DFT results

monoclinic VNi (No. 10)
functional: r2SCAN+rVV10
volume of the conventional unit cell: 69.02 Å³
number of formula units Z: 3
volume per atom: 11.50 Å³

cubic Zn (No. 220)
functional: SevenNet-l3i5 (machine-learned potential)
volume of the conventional unit cell: 192.6 Å³
number of atoms in the cell: 12
volume per atom: 16.05 Å³

trigonal InAlN₂ (No. 156)
functional: PET-OMat-S (machine-learned potential)
volume of the conventional unit cell (4 atoms): 53.00 Å³

rhombohedral Si₄P₃H₇ (No. 146)
functional: r2SCAN
volume of the conventional unit cell (hexagonal axes): 696.8 Å³
number of atoms in the cell: 42

cubic Na₄Br₃I (No. 221)
functional: SG4
volume of the conventional unit cell: 226.1 Å³
number of formula units Z: 1

lithium azide (LiN3) (C2/m)
functional: HSE06
volume of the conventional unit cell: 88.21 Å³
number of formula units Z: 2

trigonal NbWSSe₃ (No. 156)
functional: rev-vdW-DF2
volume of the conventional unit cell (6 atoms): 123.2 Å³
volume per atom: 20.53 Å³

monoclinic SnPbGe₄S₂Te₄ (No. 8)
functional: HSE06
volume of the conventional unit cell (Z = 2): 655.9 Å³

orthorhombic Mo₂RhAg₅ (No. 38)
functional: r2SCAN
volume of the conventional unit cell (16 atoms): 262.7 Å³
volume per atom: 16.42 Å³

BaSr3Pd (I4mm)
functional: r2SCAN+rVV10
volume of the conventional unit cell (Z = 2): 468.3 Å³

SrTaO2N (Cc)
functional: r2SCAN
volume of the conventional unit cell (Z = 8): 524.8 Å³

orthorhombic B₄AsSb₃ (No. 38)
functional: PBE+D3(BJ)
volume of the conventional unit cell: 271.5 Å³
number of atoms in the cell: 16

cubic Ru₂P (No. 225)
functional: r2SCAN
volume of the conventional unit cell (Z = 4): 167.5 Å³

hexagonal SrS (No. 194)
functional: PET-OMAD-S+D3(BJ) (machine-learned potential)
volume of the conventional unit cell: 103.5 Å³
number of formula units Z: 2

rhombohedral LaInO₃ (No. 167)
functional: SevenNet-0+D3(BJ) (machine-learned potential)
volume of the conventional unit cell (hexagonal axes): 425.7 Å³
number of atoms in the cell: 30

Ga4P3N (P-43m)
functional: r2SCAN
volume of the conventional unit cell (Z = 1): 141.8 Å³